First-principles data

r²SCAN+rVV10 run on BiInO3 (space group Pnma) finished: bulk modulus = 154 GPa
vdW-DF-cx run on rhombohedral Bi2PbS4 (space group R-3m) finished: hole mass (harmonic mean over directions) = 0.747 m_e
r²SCAN run on tetragonal CoMn4V3 (space group P4/mmm) finished: permittivity at 633 nm (ε1) = 8.9, permittivity at 633 nm (ε2) = 19
r²SCAN+rVV10 with HSE06 band edges run on GaSe/MoTeS vdW heterojunction (remark: this method failed a lab check: barrier for holes) finished: hole barrier from the lower sheet into the upper = 0.136 eV